Task: estimate the r²SCAN+rVV10 result for Co (0001)/MgWO₄ (010).
Answer: interfacial distance 2.09 angstrom

Q: What does DFT (r2SCAN) give for Pd4Au3Ga2 (space group C2/m)?
A: The bare intraband plasma frequency ħω_p is 5.96 eV, the minimum unscreened plasma energy over polarizations is 4.19 eV, the quasi-static Q_LSPR (−ε_1/ε_2) at 633 nm is 0.65, the solar energy absorption of an opaque layer is 34 %, the VLT (10 nm film) is 35 % and the width of the hyperbolic region is 0.00 eV.

Q: What does r²SCAN+rVV10 give for Y₆GeS₄ (space group No. 63)?
A: The G is 40 GPa and the E-modulus is 104 GPa.

Task: estimate the DFT (r2SCAN) result for NaCaLaF₆ (space group No. 143) (-3% biaxial strain in the (0001) plane).
Answer: frequency of the lowest Γ-point optical mode (negative values denote imaginary frequencies) 106.2 cm^-1, ε_∞ (isotropic average) 2.390, long-wavelength refractive index n_∞ averaged over polarisation directions 1.546 and birefringence (n_e − n_o) 0.023

Task: estimate the DFT (r2SCAN) result for LaIr₂O₆ (space group No. 162).
Answer: V/N 14 Å³/atom

Q: What does r²SCAN+rVV10 give for SnSe2 on BiTeI?
A: The interface binding energy is 11.21 meV Å⁻² and the interlayer distance is 3.598 angstrom.

Q: What does hybrid DFT (HSE06) give for Al6GaP4As3 (space group R3m) (+0.8% biaxial strain in the (0001) plane)?
A: The strain along the (0001) plane normal is -0.399 %.

Task: estimate the GAM result for neutral antisite Ca on the Bi sublattice (Ca_Bi) (next to 6 Bi, 4 Ca and 2 In) in Ca₂InBi₅ (space group No. 139) (32-atom cell).
Answer: N(E) within ~0.4 eV of E_F 0.541 states/eV per atom